Q: What does HSE give for triclinic MoNd<sub>2</sub>O<sub>14</sub>Te<sub>4</sub> (P-1) (remark: 4f levels left out)?
A: The calculated band gap is 4.42 eV.

Task: estimate the HSE result for a vacancy of Se next to interstitial H in 2H-WSe2 (P63/mmc).
Answer: net spin moment (charge +1) 0 μB and net spin moment (charge 0) 1 μB

Task: estimate the r2SCAN+rVV10 result for triclinic C<sub>9</sub>H<sub>7</sub>BN<sub>10</sub> (P-1).
Answer: nearest neighbours (C–H) 1.08 Å, nearest neighbours (N–N) 1.14 Å, nearest neighbours (C–N) 1.33 Å, nearest neighbours (C–C) 1.37 Å and nearest neighbours (B–N) 1.53 Å

Task: estimate the r²SCAN result for tetragonal Au<sub>2</sub>BaGe (I-4m2).
Answer: bulk modulus 60 GPa

Task: estimate the r²SCAN result for Zr4W2Ga3C3 (C2/c).
Answer: states at the Fermi level 0.30 per eV per atom

Task: estimate the GGA-PBEsol result for monoclinic AlAs<sub>4</sub>GaIn<sub>3</sub>P (C2).
Answer: volume 25.3 Å³/atom

Task: estimate the HSE06+SOC result for free holes in orthorhombic B<sub>2</sub>CaLi<sub>4</sub>O<sub>6</sub> (Pnnm) (remark: The holes are so heavy that they may hop rather than move in bands, which the calculation assumes).
Answer: Seebeck coefficient at 600 K (doping 1e+18 per cm³) 896 μV/K, Seebeck coefficient at 600 K (doping 1e+19 per cm³) 698 μV/K, Seebeck coefficient at 600 K (doping 1e+20 per cm³) 499 μV/K and Seebeck coefficient at 600 K (doping 1e+21 per cm³) 301 μV/K

Task: estimate the r²SCAN result for orthorhombic Hf<sub>3</sub>NRh (Cmcm).
Answer: shear modulus 90.3 GPa, Young's modulus 234 GPa, Poisson ratio 0.29, density 13.4 g/cm³, hydrostatic bulk modulus 189 GPa and universal anisotropy index 0.24